Calculated properties

Nb₂Rh₃Pt₃ [Pmmm, No. 47]
functional: r2SCAN meta-GGA
reflectivity for light of wavelength 450 nm: 64 %
reflectivity for light of wavelength 550 nm: 61 %
reflectivity for light of wavelength 633 nm: 63 %
reflectivity for light of wavelength 650 nm: 64 %

Rb₂CaCdCl₆ [Fm-3m, No. 225]
functional: r2SCAN+rVV10
volume: 29.0 Å³/atom

SmRhBi [Pnma], (210) surface
functional: the study of adsorption in BEEF-vdW (on RPBE's structures)
BEEF-vdW error estimate for E_ads(H): 0.07 eV
BEEF-vdW ensemble standard deviation of the OOH adsorption energy: 0.40 eV
BEEF-vdW ensemble spread of the difference between the H* and OOH* binding energies: 0.37 eV

TaSb₃S₈ [R-3m, No. 166], temperature: 300 K
functional: r2SCAN+rVV10
remark: metallic, and in good metals electrons carry most of the heat; the lattice part leaves out scattering by electrons, so may be too high
κ_ph: 3.5 W/mK
k_L (no isotope scattering): 3.5 W/mK
lattice thermal conductivity at a grain size of 100 nm: 2.4 W/mK
lattice heat diffusivity: 2.2 mm²/s
volumetric specific heat at constant volume: 1.62 MJ/(m³ K)
heat-capacity-weighted anharmonic linewidth-to-frequency ratio in percent: 4.0